Sr2Cu2O5 (Pbam) (-3% uniaxial strain along [001]) was studied in r²SCAN, where its distance from oxygen to the furthest atom in its first coordination sphere equals 2.116 Å and its ⟨ε⊥⟩ equals 1.127 %.